formula, space group, case, method, remark, result
Al11O15N, P1, -, r²SCAN shifted to the HSE06 gap, -, "n (λ = 589 nm, E at 36° to a) 1.72; 589 nm refractive index along an indicatrix axis inclined at 27° to b 1.73; index of refraction at 589 nm for light polarized 40° from the c-axis 1.73"
TmCuB5O10, Ibam, -, r²SCAN+U, -, Cu local moment (4f moments not included) 0.74 μB
Sr2HfGeO6, P4/mmm, -, r²SCAN, -, conduction-band density-of-states effective mass 0.37 m_0; conduction-band effective DOS at 300 K 5.6e+18 per cm³; CB1–CB2 separation 1.60 eV; mh* 2.0 m_0; hole density-of-states effective mass 5.4 m_0; effective DOS Nv (T = 300 K) 3.2e+20 per cm³
LaYGa2O6, Pmc21, -, r²SCAN, -, ΔHf -3.0 eV/atom
AgNiAuO4, Imma, -, r²SCAN+U, -, ΔHf -0.4 eV/atom
cubic Co4Al3Ge, Im-3m, (110)-oriented surface, RPBE, -, DFT-RPBE adsorption energy E_ads of N -0.17 eV
Ca2IrPd3Ga4, P-4m2, -, r²SCAN, -, number of electrons in occupied 4p states per Ga atom 2.3; occupied Ga 4p band centre relative to EF -3.10 eV
orthorhombic FeScO2Cl2, Pmm2, -, r²SCAN+U+rVV10, -, hull distance 29 meV per atom; density 3.24 g/cm³
MgCd3Zn2S6, -, "(10-10) slab, about 12 Å thick ({11-20} on the underlying hexagonal axes), with O for the outermost S", HSE, -, computed band gap Eg 3.1 eV
monoclinic Ba2EuNbO6, C2/c, -, r²SCAN, -, average on-site harmonic force constant for barium 87 N/m; average on-site harmonic force constant for europium 235 N/m; average on-site harmonic force constant for niobium 395 N/m; average on-site harmonic force constant for oxygen 142 N/m
monoclinic Na2CdGe2S6, Cc, -, r²SCAN, -, mean net atomic charge of Na from Bader analysis 0.88 e; mean net atomic charge of Cd from Bader analysis 0.93 e; mean net atomic charge of Ge from Bader analysis 1.44 e; mean net atomic charge of S from Bader analysis -0.93 e
rhombohedral ZnInGaO4, R3m, Rh-on-In substitution (Rh_{In}), DD-RSH-CAM, further charges may be stable, "zero-phonon energy for electron capture at a centre of charge +1 2.52 eV; relaxation energy E_rel (electron capture, initial charge +1) 0.78 eV; mean energy of the phonons coupled to electron capture by a center of charge +1 71 meV; HR factor S, lower limit (e⁻ capture, charge state +1) 11.0; classical barrier height Eb for radiationless electron capture at defect charge +1 0.98 eV; PL peak position for radiative electron capture by the +1 charge state 1.74 eV"
monoclinic Na2Tm2B2TeO10, P2_1/c, -, r²SCAN, -, "O a-axis RMS displacement at 298 K 0.084 Å; O rms displacement from equilibrium along b, ⟨u_b²⟩^(1/2), at 298 K 0.089 Å; u_rms of O along c at 298 K 0.082 Å"
orthorhombic LuY7O12, I2_12_12_1, p-type carriers, r²SCAN + SOC, "The holes are so heavy that they may hop rather than move in bands, which the calculation assumes", Seebeck coefficient at 600 K and a carrier concentration of 1e+18 cm⁻³ 763 μV K⁻¹; Seebeck coefficient at 600 K and a carrier concentration of 1e+19 cm⁻³ 565 μV K⁻¹; Seebeck coefficient at 600 K and a carrier concentration of 1e+20 cm⁻³ 367 μV K⁻¹; Seebeck coefficient at 600 K and a carrier concentration of 1e+21 cm⁻³ 170 μV K⁻¹
monoclinic C6H16In2N2Se5, C2/c, -, HSE, -, computed direct gap Eg^dir 2.87 eV; computed band gap in the presence of spin-orbit coupling 2.78 eV
monoclinic Pd2Ga, C2/m, -, r²SCAN, -, Ga-site bond length averaged over the 12 nearest neighbours 2.799 Å
monoclinic Sc4CN, P2/m, -, r²SCAN, -, elastic constant C11 175 GPa; elastic constant C12 27.2 GPa; elastic constant C13 26.7 GPa; elastic constant C22 230 GPa; elastic constant C23 57.1 GPa; elastic constant C33 233 GPa
monoclinic Na2Si2O5, P2_1/c, "(110)-oriented surface, top layer O, then Na2O3, from the bulk band edges", r²SCAN, -, surface EA 1.9 eV
tetragonal SrRh2SiAs, I4mm, "(100)-oriented surface, 6.2 Å film", r²SCAN, -, surface energy per unit area 1.2 J m-2
AcFeHfO5, C2/c, -, r²SCAN+U, -, mean net atomic charge of Fe from Bader analysis 1.80 e; mean net atomic charge of Ac from Bader analysis 2.34 e; mean net atomic charge of Hf from Bader analysis 2.72 e; mean net atomic charge of O from Bader analysis -1.37 e
MgCrF5, C2/c, -, r²SCAN, doubtful, effective mass of electrons 2.29 m_0
monoclinic Pr3AsS5Cl2, Cc, -, HSE, 4f levels left out, computed band gap Eg 3.1 eV
monoclinic AuAsO4, C2/c, "vacancy on the O sublattice (V_{O}), site 8f at 0.18 0.09 0.78, in equilibrium with the phases into which the crystal would decompose", r²SCAN with HSE06 band edges, further charges may be stable, defect formation energy E^f for a mid-gap Fermi level 1.27 eV
monoclinic Li7FeN4, P2_1/m, -, r²SCAN, -, computed band gap Eg 0.0 eV
orthorhombic La2VN3, Immm, -, r²SCAN, -, nearest-neighbour V–N distance 1.96 Å; nearest-neighbour La–N distance 2.61 Å
cubic ScHf6N8, Fm-3m, -, r²SCAN, -, Sc RMS displacement per axis at 298 K 0.050 Å; Hf RMS displacement per axis at 298 K 0.054 Å; N RMS displacement per axis at 298 K 0.059 Å
orthorhombic KNpF4, Cmmm, -, r²SCAN, -, density 5.81 g/cm³
tetragonal Ba2Au3Zn4Ga, P-4m2, -, r²SCAN, -, imaginary part of the interband dielectric function at 0.5 eV 79; imaginary part of the interband dielectric function at 0.75 eV 45; imaginary part of the interband dielectric function at 1 eV 35; imaginary part of the interband dielectric function at 1.25 eV 31; imaginary part of the interband dielectric function at 1.5 eV 29; imaginary part of the interband dielectric function at 2 eV 17
nickel (111)/hexagonal cobalt (0001), -, -, r²SCAN+rVV10, -, work of separation 5.03 J m-2; closest atomic contact across the interface 2.46 Å; contact potential difference (CPD) -0.135 eV
orthorhombic Co5In6, Immm, -, r²SCAN, -, elastic constant C11 188 GPa; elastic constant C12 62.4 GPa; elastic constant C13 43.5 GPa; elastic constant C22 161 GPa; elastic constant C23 71.3 GPa; elastic constant C33 187 GPa
zinc aluminate (111)/Al5C3N (0001), -, -, r²SCAN+rVV10, -, closest atomic contact across the interface 1.90 Å
tetragonal CuBS2, I-42d, -, GGA-PBEsol, -, C33 180.3 GPa; C44 84.29 GPa; polycrystalline Poisson's ratio ν (Hill average) 0.276; longitudinal acoustic velocity (polycrystalline average) 7.219 km s⁻¹; transverse sound velocity vt of the polycrystalline aggregate 4.018 km s⁻¹; elastic Debye temperature θD 555.6 K